The (110) facet of half-Heusler yttrium palladium bismuthide (YPdBi-terminated, with YPdBi beneath) was studied in r2SCAN meta-GGA, where its shift of the outer Y atoms toward the vacuum, relative to the slab midplane equals -0.12 Å, its shift of the outer Pd atoms toward the vacuum, relative to the slab midplane equals -0.15 Å and its shift of the outer Bi atoms toward the vacuum, relative to the slab midplane equals 0.18 Å.

Within r2SCAN meta-GGA, the (001) facet of thorium heptaphosphide (P2<sub>1</sub>2<sub>1</sub>2<sub>1</sub>, no. 19) (P-terminated, with P and P beneath) is found to have a shift of the outer P atoms toward the vacuum, relative to the slab midplane of 0.28 Å.

The (0001) facet of Bi<sub>6</sub>GeTe<sub>10</sub> (R-3m, no. 166) (Te-terminated, with Bi, Te, Bi, Te, Te, Bi, Te and Ge beneath) was studied in r²SCAN+rVV10, where its shift of the outer Te atoms toward the vacuum, relative to the slab midplane equals 0.01 Å.

Within r2SCAN meta-GGA, the (111) facet of double perovskite LiBa<sub>2</sub>OsO<sub>6</sub> (terminated by a half layer of Li, with BaO<sub>3</sub> beneath) is found to have a shift of the outer Li atoms toward the vacuum, relative to the slab midplane of -0.58 Å.

The (100) surface of CuNbF6 (Fm-3m) (ending in F over CuNbF4) was studied in r2SCAN meta-GGA, where its shift of the outer F atoms toward the vacuum, relative to the slab midplane equals 0.08 Å.

Within r2SCAN meta-GGA, the (100) surface of ZnGeN2 (P21/c) (ending in Zn over N) is found to have a shift of the outer Zn atoms toward the vacuum, relative to the slab midplane of -0.31 Å.

Within r2SCAN meta-GGA, the (001) facet of Sr<sub>2</sub>Al (C2/m, no. 12) (Sr-terminated, with Sr and Al beneath) is found to have a shift of the outer Sr atoms toward the vacuum, relative to the slab midplane of -0.10 Å.

The (201) facet of beta-barium fluorozirconate (terminated by 4 F, with 2 F beneath) was studied in r2SCAN meta-GGA, where its shift of the outer F atoms toward the vacuum, relative to the slab midplane equals 0.04 Å.

The (100) surface plane of Ba3Er2Cu2PtO10 (C2/m) (ErO2 termination above O) was studied in r2SCAN meta-GGA, where its shift of the outer O atoms toward the vacuum, relative to the slab midplane equals -0.15 Å and its shift of the outer Er atoms toward the vacuum, relative to the slab midplane equals -0.35 Å.

Within r2SCAN meta-GGA, the (001) facet of MgZn<sub>2</sub>F<sub>6</sub> (P4<sub>2</sub>/mnm, no. 136) (ZnF<sub>2</sub>-terminated, with MgF<sub>2</sub> beneath) is found to have a shift of the outer F atoms toward the vacuum, relative to the slab midplane of 0.03 Å and a shift of the outer Zn atoms toward the vacuum, relative to the slab midplane of -0.20 Å.